{"formula": "CaV4O9", "sg": "P4/n, no. 85", "xc": "r2SCAN+U", "ρ [g cm⁻³]": 3.73, "E_hull (compound itself excluded from the hull) [meV atom⁻¹]": 8}